Formula, Symmetry, Method, Mean Bader basin volume (Zr) [Å³]
Zr, P63/mmc, r2SCAN, 23.5